{"formula": "V3CS2", "sg": "R-3m", "xc": "r2SCAN", "cell volume per atom [Å³/atom]": 13}
{"formula": "RbSmS2", "sg": "R-3m", "case": "at 600 K", "xc": "r2SCAN+rVV10", "κL [W/mK]": 1.9, "kL (no isotope scattering) [W/mK]": 1.9, "lattice contribution to the thermal conductivity with 100 nm grains [W/mK]": 1.6, "lattice heat diffusivity [mm²/s]": 1.3, "isochoric volumetric heat capacity [MJ/(m³ K)]": 1.45, "heat-capacity-weighted relative anharmonic linewidth (% of phonon frequency)": 4.0}
{"formula": "trigonal TaSi5C6", "sg": "P3m1, no. 156", "xc": "PET-OMAD-S (machine-learned potential)", "remark": "doubtful: the cell is unstable against strain in DFT", "stiffness matrix element C44 [GPa]": 55.08, "polycrystalline Poisson's ratio ν (Hill average)": 0.282, "longitudinal acoustic velocity (polycrystalline average) [km s⁻¹]": 8.408, "transverse acoustic velocity vT in polycrystalline form [km s⁻¹]": 4.632, "Debye temperature ΘD from the average sound velocity [K]": 691.6}
{"formula": "monoclinic In3BiS4", "sg": "Cc, no. 9", "case": "Bi interstitial (Bi(i)), in the growth regime where the defect forms most readily", "xc": "r2SCAN+rVV10 with HSE06 band edges", "remark": "further charges may be stable", "energy of defect formation with the Fermi level at the gap centre [eV]": 1.01}
{"formula": "monoclinic Ga11CuCo4", "sg": "P2/m, no. 10", "xc": "r2SCAN", "single-crystal elastic constant C11 [GPa]": 232, "single-crystal elastic constant C12 [GPa]": 75.2, "single-crystal elastic constant C13 [GPa]": 64.0, "single-crystal elastic constant C22 [GPa]": 140, "single-crystal elastic constant C23 [GPa]": 86.6, "single-crystal elastic constant C33 [GPa]": 218}
{"formula": "P-4m2 AlGaAs2(100) [zincblende (110)] on Ama2 Sr2SnS4(010)", "xc": "r2SCAN+rVV10 with HSE06 band edges", "valence band offset ΔEv (positive if lower in the substrate) [eV]": 2.13, "conduction band offset ΔEc (positive if lower in the substrate) [eV]": 0.29}
{"formula": "monoclinic FeLaGeSi", "sg": "P21/m, no. 11", "xc": "r2SCAN", "relative change in magnetic moment per unit volumetric strain, (dM/M)/(dV/V)": 2.09, "bulk modulus (K) [GPa]": 86.8}
{"formula": "rhombohedral TiGeF8", "sg": "R-3, no. 148", "case": "start: r²SCAN", "xc": "G0W0 from r2SCAN", "minimum direct G0W0 band gap (r2SCAN starting point) [eV]": 8.12, "r2SCAN-based G0W0 direct–fundamental gap difference [eV]": 0.00}
{"formula": "monoclinic USr2Cs3Se6", "sg": "C2/m, no. 12", "xc": "r2SCAN+rVV10", "phonon contribution to the Helmholtz free energy (T = 50 K) [meV/atom]": 18, "phonon contribution to the Helmholtz free energy (T = 100 K) [meV/atom]": 10, "phonon contribution to the Helmholtz free energy (T = 200 K) [meV/atom]": -19, "phonon contribution to the Helmholtz free energy (T = 298 K) [meV/atom]": -61, "phonon contribution to the Helmholtz free energy (T = 600 K) [meV/atom]": -233, "phonon contribution to the Helmholtz free energy (T = 1000 K) [meV/atom]": -520}
{"formula": "tetragonal KGe2Cl5", "sg": "I4/mcm, no. 140", "xc": "r2SCAN+rVV10", "energy above hull (E_hull) [meV/atom]": 8, "E_coh per atom [eV atom⁻¹]": 3.27, "D_calc [g/cm³]": 2.95}
{"formula": "monoclinic Sr3Si2P4", "sg": "C2/c, no. 15", "xc": "r2SCAN with spin–orbit coupling", "remark": "The undoped crystal's own electrons and holes change the coefficient by 10 μV/K or more up to 10¹⁸ per cm³ at 900 K, and the second set's often at heavier doping and lower temperature too. Those values hang on the gap, and on giving electrons and holes the same relaxation time. r2SCAN usually makes a gap too narrow. HSE06 gives these bands a gap of 1.56 eV", "ni(600 K) [cm⁻³]": 1e+15, "ni(900 K) [cm⁻³]": 1e+17}
{"formula": "film of trigonal Si3N4(10-10) on tetragonal SrWO4(001)", "xc": "r2SCAN+rVV10", "work of separation [J/m2]": 1.36, "shortest nearest-neighbor distance across the interface [angstrom]": 1.66, "interface dipole potential [eV]": 1.20}